At the r²SCAN level, Ag2ZnSiO4 in C222 shows a crystallographic density D_x of 5.54 g cm⁻³, an E_compound − E_competing phases of 46 meV per atom and an E_coh of 4.48 eV/atom.